Computed values

BaCuCrSe3 (space group P21/m) by r2SCAN → vibrational free energy (50 K) 25 meV/atom, vibrational free energy (100 K) 20 meV/atom, vibrational free energy (200 K) -2 meV/atom, vibrational free energy (298 K) -37 meV/atom, vibrational free energy (600 K) -185 meV/atom, vibrational free energy (1000 K) -440 meV/atom
ordered FeSe₀.₅S₁.₅ (space group Pm, monoclinic) by r2SCAN → vibrational free energy (50 K) 54 meV/atom, vibrational free energy (100 K) 54 meV/atom, vibrational free energy (200 K) 46 meV/atom, vibrational free energy (298 K) 30 meV/atom, vibrational free energy (600 K) -59 meV/atom, vibrational free energy (1000 K) -234 meV/atom
Ca₄MnO₅ (space group I4/m, tetragonal) by r2SCAN+U → vibrational free energy (50 K) 53 meV/atom, vibrational free energy (100 K) 52 meV/atom, vibrational free energy (200 K) 43 meV/atom, vibrational free energy (298 K) 25 meV/atom, vibrational free energy (600 K) -68 meV/atom, vibrational free energy (1000 K) -250 meV/atom
Li₂WO₃(TeO₃) (space group P2₁/c, monoclinic) by r2SCAN → vibrational free energy (50 K) 70 meV/atom, vibrational free energy (100 K) 68 meV/atom, vibrational free energy (200 K) 59 meV/atom, vibrational free energy (298 K) 42 meV/atom, vibrational free energy (600 K) -44 meV/atom, vibrational free energy (1000 K) -213 meV/atom
La₂EuS₄ (space group I-42d, tetragonal) by r2SCAN → vibrational free energy (50 K) 30 meV/atom, vibrational free energy (100 K) 26 meV/atom, vibrational free energy (200 K) 7 meV/atom, vibrational free energy (298 K) -24 meV/atom, vibrational free energy (600 K) -160 meV/atom, vibrational free energy (1000 K) -400 meV/atom
AgCrTiS₄ (space group I2₁2₁2₁, orthorhombic) by r2SCAN → vibrational free energy (50 K) 40 meV/atom, vibrational free energy (100 K) 37 meV/atom, vibrational free energy (200 K) 21 meV/atom, vibrational free energy (298 K) -4 meV/atom, vibrational free energy (600 K) -123 meV/atom, vibrational free energy (1000 K) -339 meV/atom
rock salt silver monobromide (space group Fm-3m, cubic) by r2SCAN → vibrational free energy (50 K) 11 meV/atom, vibrational free energy (100 K) 1 meV/atom, vibrational free energy (200 K) -37 meV/atom, vibrational free energy (298 K) -86 meV/atom, vibrational free energy (600 K) -282 meV/atom, vibrational free energy (1000 K) -603 meV/atom
Bi₂Sn₄Se₇ (space group C2/m, monoclinic) by r2SCAN+rVV10 → vibrational free energy (50 K) 15 meV/atom, vibrational free energy (100 K) 6 meV/atom, vibrational free energy (200 K) -26 meV/atom, vibrational free energy (298 K) -70 meV/atom, vibrational free energy (600 K) -251 meV/atom, vibrational free energy (1000 K) -551 meV/atom
Bi₅Al₃Cl₁₂ (space group R-3c, rhombohedral) by r2SCAN+rVV10 → vibrational free energy (50 K) 29 meV/atom, vibrational free energy (100 K) 21 meV/atom, vibrational free energy (200 K) -6 meV/atom, vibrational free energy (298 K) -45 meV/atom, vibrational free energy (600 K) -204 meV/atom, vibrational free energy (1000 K) -474 meV/atom
ordered Hf₀.₅Ti₀.₅N (space group P4/mmm, tetragonal) by r2SCAN → vibrational free energy (50 K) 64 meV/atom, vibrational free energy (100 K) 62 meV/atom, vibrational free energy (200 K) 53 meV/atom, vibrational free energy (298 K) 36 meV/atom, vibrational free energy (600 K) -52 meV/atom, vibrational free energy (1000 K) -224 meV/atom
Er₂(C₂O₄)(HPO₃)₂·4H₂O (space group P-1, triclinic) by r2SCAN → vibrational free energy (50 K) 163 meV/atom, vibrational free energy (100 K) 161 meV/atom, vibrational free energy (200 K) 154 meV/atom, vibrational free energy (298 K) 141 meV/atom, vibrational free energy (600 K) 76 meV/atom, vibrational free energy (1000 K) -55 meV/atom
C₁₂H₁₆N₆Zn (space group Fddd, orthorhombic) by r2SCAN+rVV10 → vibrational free energy (50 K) 214 meV/atom, vibrational free energy (100 K) 213 meV/atom, vibrational free energy (200 K) 208 meV/atom, vibrational free energy (298 K) 198 meV/atom, vibrational free energy (600 K) 150 meV/atom, vibrational free energy (1000 K) 50 meV/atom
Ca₃SnSe₄ (space group P4/mmm, tetragonal) by r2SCAN+rVV10 → vibrational free energy (50 K) 24 meV/atom, vibrational free energy (100 K) 20 meV/atom, vibrational free energy (200 K) -3 meV/atom, vibrational free energy (298 K) -38 meV/atom, vibrational free energy (600 K) -187 meV/atom, vibrational free energy (1000 K) -444 meV/atom
GaIrS₃ (space group P2₁/m, monoclinic) by r2SCAN+rVV10 → vibrational free energy (50 K) 45 meV/atom, vibrational free energy (100 K) 42 meV/atom, vibrational free energy (200 K) 29 meV/atom, vibrational free energy (298 K) 7 meV/atom, vibrational free energy (600 K) -103 meV/atom, vibrational free energy (1000 K) -307 meV/atom
Y₃MnAlS₇ (space group P6₃, hexagonal) by r2SCAN → vibrational free energy (50 K) 39 meV/atom, vibrational free energy (100 K) 37 meV/atom, vibrational free energy (200 K) 22 meV/atom, vibrational free energy (298 K) -3 meV/atom, vibrational free energy (600 K) -121 meV/atom, vibrational free energy (1000 K) -337 meV/atom
Rb3Se2S (space group P-62m) by r2SCAN+rVV10 → vibrational free energy (50 K) 17 meV/atom, vibrational free energy (100 K) 9 meV/atom, vibrational free energy (200 K) -23 meV/atom, vibrational free energy (298 K) -67 meV/atom, vibrational free energy (600 K) -245 meV/atom, vibrational free energy (1000 K) -540 meV/atom